DFT results

Zn2MnCl6 (C2/c) by r²SCAN+U+rVV10 shifted to the HSE06 gap => threshold energy for direct absorption of 1 per micrometer 5.37 eV, theoretical absorption edge offset above Eg 0.41 eV, threshold energy for direct absorption of 10 per micrometer 6.06 eV, linear absorption coefficient (direct transitions, 589 nm) 0.00 per μm, ideal PCE at 0.5 μm absorber thickness (direct transitions only) 0.0 %
rhombohedral MoS2 by vdW-DF-cx => wavenumber of the lowest-lying optical phonon at the Brillouin zone centre (negative if imaginary) 285.9 cm⁻¹
LiTaRuGe (F-43m, No. 216) by HSE06 => theoretical Eg^dir 2.237 eV
CuHgZnF6 (C2/c, No. 15) by r²SCAN+U => average QTAIM charge of Cu 1.44 e, average QTAIM charge of Hg 1.38 e, average QTAIM charge of Zn 1.52 e, average QTAIM charge of F -0.72 e
Ni3Se4 (R-3m) by r²SCAN+rVV10 => dNN(Ni–Se) 2.29 Å
Li2ZnGeS4 (I-42m, No. 121) by r²SCAN+SOC (remark: doubtful) => directional harmonic mean hole mass ⟨1/mh*⟩⁻¹ 1.354 m0
Zr3Si(100)/LaPb3(100) interface by r²SCAN+rVV10 => ideal work of separation (W_sep) 2.27 J m⁻², minimum interfacial distance 2.82 Å, ΔΦ (Zr3Si relative to LaPb3) -0.673 eV
KLaS2 (R-3m, No. 166) by r²SCAN+rVV10 => compression modulus 42 GPa
Ca2InF7 (P2_1/c, No. 14) by r2SCAN => hole effective mass along [010] 30 m0, hole effective mass along [001] 39 m0
CuNi2(PO4)2 (P2_1/c, No. 14) by r²SCAN+U => maximum phonon frequency 1162 cm⁻¹, mean vibrational frequency 474 cm⁻¹, Debye temperature from the mean phonon frequency 909 K, maximum phonon gap width Δω_max 273 cm⁻¹, energy of zero-point lattice vibrations 88.1 meV per atom, specific heat at constant volume at 298 K 0.581 J/(g K)
TlAgPuBr6 (P-31c) by r²SCAN+rVV10 => formation energy -1.2 eV per atom
CePd3In2 (Pnma, No. 62) by r2SCAN => ε1 at 633 nm -0.91, ε″(633 nm) 15